MgAgAs-type PtTiGe, B substitutional on Ge (B_Ge), in the growth regime where the defect forms most readily by r2SCAN with HSE06 band edges (remark: further charges may be stable) -> formation energy with Fermi level at valence band top (charge -1) 3.34 eV